[HSE06] LaZnF5 (C2/c, monoclinic): calculated bandgap energy = 7.56 eV
[r²SCAN+U] NiPd2F6 (Pbca, orthorhombic): calculated bandgap energy = 1.50 eV
[r2SCAN] NiCuZn2 (P4/mmm): calculated bandgap energy = 0.00 eV
[HSE06] Li3Pt3O8 (R-3m, rhombohedral): calculated bandgap energy = 0.00 eV
[r²SCAN+rVV10] Sm12Ni27Sb20 (Pmm2, orthorhombic) (remark: 4f levels left out): calculated bandgap energy = 0.00 eV
[HSE06] SrPbGeO4 (P2_12_12_1, orthorhombic): calculated bandgap energy = 4.78 eV
[HSE06] jervisite (NaScSi2O6): calculated bandgap energy = 7.07 eV
[HSE06+D3] sphene (CaTiSiO5) (C2/c, monoclinic): calculated bandgap energy = 4.82 eV
[HSE06] Ag2GaBSe4 (I-4, tetragonal): calculated bandgap energy = 1.92 eV
[r2SCAN] MoNi3 (R-3m, rhombohedral): calculated bandgap energy = 0.00 eV
[G₀W₀@r²SCAN] Bi12SiO20 (I23, cubic), using the r²SCAN-relaxed structure: calculated bandgap energy = 3.83 eV [observed: band gap 3.4 eV (80 K, photocurrent excitation)]
[HSE06] Cu2GaAlS4 (I-4, tetragonal): calculated bandgap energy = 2.61 eV
[HSE06] BiAlS2 (P2/c, monoclinic): calculated bandgap energy = 0.00 eV
[DD-r²SCANH with spin-orbit coupling] Bi(IO3)(SO4) (P2_1/c, monoclinic): calculated bandgap energy = 5.04 eV
[HSE06] CaSmAlO4 (I4mm, tetragonal) (remark: 4f levels left out): calculated bandgap energy = 4.90 eV
[r2SCAN] Li2HgZnF6 (R3, rhombohedral): calculated bandgap energy = 3.08 eV
[r²SCAN+D3(BJ)] Na3BrI2 (I4/mmm, tetragonal): calculated bandgap energy = 4.45 eV
[HSE06] SrNb2F11 (Ibam): calculated bandgap energy = 0.00 eV
[PBEsol] Y3InN2 (P6_3/mmc, hexagonal): calculated bandgap energy = 0.00 eV
[GW (G₀W₀@r²SCAN)] ZnBeSi2N4 (I-4, tetragonal): calculated bandgap energy = 5.47 eV
[HSE06] Hg(CN)2 (I-42d, tetragonal): calculated bandgap energy = 5.98 eV
[HSE06] Zn2In3Sn2N7 (P3, trigonal): calculated bandgap energy = 0.28 eV
[r²SCAN+D3(BJ)] TaHfSe4 (P2/m): calculated bandgap energy = 0.00 eV
[HSE06] PbY2Br2 (R-3m, rhombohedral): calculated bandgap energy = 0.30 eV